Simulation summary

[r²SCAN+D4] (N3S4)(NO3) (Cm): cell volume (Z = 2) = 385.7 Å³
[DFT-PBEsol] CoNiGe2Si2 (R-3m): cell volume (hexagonal axes) = 247.0 Å³, number of atoms in the cell = 18